DFT results

Formula	Space group	Method	Effective mass of electrons [m_e]
KV3O6(SeO3)2	P6_3, no. 173	r²SCAN	10.00